First-principles data

| formula | symmetry | case | functional | remark | result | experiment |
|---|---|---|---|---|---|---|
| SrGa2Si2O8 | #14 | N_O, 4e (0.27, 0.64, 0.01) | r2SCAN with HSE06 band edges | - | unpaired electrons (charge +2) 1; unpaired electrons (charge +1) 0.00; unpaired electrons (charge 0) 1; unpaired electrons (charge -1) 0.00 | - |
| Co2MnTe6 | #12 | - | r2SCAN + SOC | - | orbital moments (spins along b, Co) 0.014 μB; orbital moments (spins along b, Mn) 0.052 μB | - |
| Fe2Co2Al | #139 | - | r²SCAN | 58% if the elements aren't told apart | share of the equilibrium shape on its main form of face 29 % | - |
| PuIn3 | #221 | - | r²SCAN | - | interband ε2 (0.5 eV) 78; interband ε2 (0.75 eV) 70; interband ε2 (1 eV) 56; interband ε2 (1.25 eV) 50; interband ε2 (1.5 eV) 44; interband ε2 (2 eV) 29 | - |
| GeBi2Sb2S7 | #156 | - | rev-vdW-DF2 | - | volume 24 Å³ per atom | - |
| MgSiAsP | #9 | V_P | r2SCAN with HSE06 band edges | further charges may be stable | unpaired electrons (charge +3) 0.00; unpaired electrons (charge +1) 0.00; unpaired electrons (charge 0) 1; unpaired electrons (charge -1) 0.00 | - |
| Nb10Si7 | #162 | (0001) slab, terminated by a half-occupied layer of Nb2Si, with 3 Si beneath | r²SCAN | - | tensile surface stress averaged over directions 3.1 N/m | - |
| ZrNiAl5 | #123 | - | r²SCAN | - | mean Bader charge (Zr) 0.92 e; mean Bader charge (Ni) -3.67 e; mean Bader charge (Al) 0.55 e | - |
| dilithium peroxide | #64 | - | r²SCAN | - | energy above hull 56 meV/atom; cohesive energy 3.68 eV/atom; density 2.23 g/cm³ | Li2O2 (P63/mmc): density 2.26 g/cm³ |
| AlB2-type niobium diboride | - | - | HSE | - | formation energy -0.8 eV per atom | formation enthalpy -60 kcal/mol (298 K) |
| Li2GeSe3 | Imm2 | - | EV93 | - | hole mass (harmonic mean over directions) 1.021 m_e | - |
| ordered WTe1.75S0.25 | #6 | under biaxial strain of +0.75% in the (001) plane | r2SCAN+D3(BJ) | - | longest distance from W to its first shell of neighbours 2.931 Å; strain normal to the (001) plane -0.760 % | - |
| Ba2Pt4ZnAs3 | #115 | - | r²SCAN | - | wavelength (dip in reflectance) 440 nm; reflectance (dip in reflectance) 34 % | - |
| alpha-zirconium | - | - | r2SCAN+D3 | - | isotropic shear modulus 41.3 GPa; isotropic Young's modulus 108 GPa; isotropic Poisson's ratio 0.314; elastic constant C11 157 GPa; elastic constant C12 64.5 GPa; elastic constant C13 65.1 GPa | shear modulus 36.1 GPa (low reliability), Young's modulus 94.5 GPa, Poisson's ratio 0.35 (α (hcp), 298 K), C11 143.68 GPa (hcp, single crystal, 298 K), C12 72.8 GPa (hcp, single crystal, 298 K), C13 65.3 GPa (single crystal, 298 K) |
| SrLa2ZnO5 | #140 | - | r²SCAN | - | gap slope with pressure -9.3 meV/GPa; computed gap slope with log volume 1.06 eV; computed least direct gap slope with log volume 0.26 eV; hydrostatic bulk modulus 114 GPa | - |
| WTe3Se8 | R-3m | - | rVV10 | - | elastic constant C33 36.89 GPa; elastic constant C44 5.73 GPa; highest zone-centre vibration of the computed cell 195.0 cm⁻¹; Poisson's ratio (Hill average) 0.319 | - |